Computed values

Ag6 As1 O8 P1 (P23), pressure: 4 GPa
functional: PBE
V/N: 14 Å3/atom

Ba2 Cl7 Gd1 (P21/c)
functional: r2SCAN+rVV10
V/N: 28 Å3/atom

Ag1 Al3 (Pm-3m)
functional: PET-OMAD-S (machine-learned potential)
V/N: 16 Å3/atom

Cu1 Zr3 (P4/mmm)
functional: LDA
V/N: 19 Å3/atom